{"compound": "Ni2Pd4Ge3", "space_group": "Amm2", "method": "DFT (PBEsol)", "calculated band gap [eV]": 0.0}
{"compound": "CsLiDy2S4", "space_group": "Cmcm", "method": "r2SCAN+rVV10", "valence-band separation Ev1 − Ev2 [eV]": 0.00}
{"compound": "monoclinic Pd₁₀Mn₉Ge₈", "space_group": "Cm", "method": "r2SCAN meta-GGA", "modulus of rigidity (G) [GPa]": 38, "E [GPa]": 104}
{"compound": "tetragonal Cu₂MgGeSe₄", "space_group": "I-42m", "method": "revPBE0", "calculated band gap [eV]": 1.9}
{"compound": "tetragonal Ni₁₄VSb", "space_group": "P4/mmm", "method": "r2SCAN meta-GGA", "calculated band gap [eV]": 0.0}
{"compound": "MgCdZn6S8", "space_group": "P-42m", "method": "evGW@r2SCAN", "calculated largest energy gap near the Fermi level [eV]": 3.591, "calculated electronic gap between occupied and empty levels [eV]": 3.591}
{"compound": "monoclinic RuInCa₂O₆", "space_group": "P2₁/c", "system": "T/K = 600", "method": "r2SCAN meta-GGA", "frequency ω at which the normalized cumulative κL of 100 nm grains reaches 50% [cm^-1]": 79, "frequency ω at which the normalized cumulative κL of 100 nm grains reaches 90% [cm^-1]": 246}
{"compound": "Sn2PtS3Se3", "space_group": "P3m1", "system": "+1% uniaxial strain along [1-100]", "method": "HSE06+D3", "calculated band gap [eV]": 0.9}
{"compound": "(102) tetragonal Pd₅Co₃ surface", "space_group": "P4/mmm", "method": "RPBE", "work function φ [eV]": 4.5}
{"compound": "rhombohedral VNa₃K₃Cl₈", "space_group": "R-3m", "method": "r2SCAN+U+rVV10 shifted to the HSE06 gap", "energy at which direct absorption first reaches 1 per micrometre [eV]": 6.52, "calculated absorption threshold measured from the band-gap energy [eV]": 2.36, "energy at which direct absorption first reaches 10 per micrometre [eV]": 6.92, "direct-transition absorption coefficient α(589 nm) [per μm]": 0.00, "limiting efficiency of a 0.5-micrometre-thick solar cell based on the direct absorption spectrum [%]": 0.0}
{"compound": "tetragonal Ga₂InOs", "space_group": "P4₂nm", "method": "r2SCAN+rVV10", "net magnetization [Bohr magnetons per atom]": 0.0}
{"compound": "(112) tetragonal SrS₂ surface", "space_group": "I4/mcm", "system": "top layer half a plane of Sr₂S₂, then S, from the bulk band edges", "method": "HSE06 hybrid DFT", "surface ionization energy [eV]": 4.2}